Compound  Symmetry  System  Functional  Remark  Result
AgInS2  Pna21, no. 33  electron carriers  r2SCAN with spin–orbit coupling  -  S (300 K, doping 1e+18 cm⁻³) -247 uV/K; S (300 K, doping 1e+19 cm⁻³) -91 uV/K; S (300 K, doping 1e+20 cm⁻³) -26 uV/K
AgF6Sb  Ia-3, no. 206  electron carriers  r2SCAN with spin–orbit coupling  -  S (300 K, doping 1e+18 cm⁻³) -418 uV/K; S (300 K, doping 1e+19 cm⁻³) -227 uV/K; S (300 K, doping 1e+20 cm⁻³) -76 uV/K
F8O2V2Zn  P-1, no. 2  holes in the valence band  r2SCAN with spin–orbit coupling  The holes are so heavy that they may hop rather than move in bands, which the calculation assumes  S (300 K, doping 1e+18 cm⁻³) 762 uV/K; S (300 K, doping 1e+19 cm⁻³) 564 uV/K; S (300 K, doping 1e+20 cm⁻³) 366 uV/K; S (300 K, doping 1e+21 cm⁻³) 174 uV/K
Zn3In2S6  P3m1  holes  r2SCAN with spin–orbit coupling  The undoped crystal's own electrons and holes change the coefficient by 10 μV/K or more up to 10¹⁹ per cm³ at 600 K and up to 10¹⁹ at 900 K, and the second set's often at heavier doping and lower temperature too. Those values, of which some even have their sign reversed, hang on the gap, and on giving electrons and holes the same relaxation time. r2SCAN usually makes a gap too narrow. HSE06 gives these bands a gap of 0.74 eV  S (300 K, doping 1e+18 cm⁻³) 528 uV/K; S (300 K, doping 1e+19 cm⁻³) 335 uV/K; S (300 K, doping 1e+20 cm⁻³) 148 uV/K; S (300 K, doping 1e+21 cm⁻³) 11 uV/K